{"compound": "calcium nitride bromide", "space_group": "R-3m", "method": "PBEsol", "computed minimum direct band gap [eV]": 2.314}
{"compound": "sodium calcium copper fluoride Na2CaCuF7", "space_group": "Imma", "method": "r2SCAN", "computed smallest valence-to-conduction band separation at the same k-point [eV]": 1.32}
{"compound": "Ti2RuMo intermetallic", "space_group": "P4/mmm", "method": "SevenNet-l3i5 (machine-learned potential)", "elastic stiffness constant C44 [GPa]": 40.22, "Poisson's ratio (Hill)": 0.380, "longitudinal wave velocity of the polycrystalline aggregate [km/s]": 5.633, "transverse wave speed cT in a polycrystalline solid [km/s]": 2.475, "ΘD (elastic) [K]": 336.2}
{"compound": "hcp rhenium", "space_group": "P63/mmc", "system": "-3% biaxial strain parallel to (10-10)", "method": "PET-MAD-S 1.6 (machine-learned potential)", "lowest ω_opt(Γ) (< 0 if imaginary) [cm-1]": 136.4}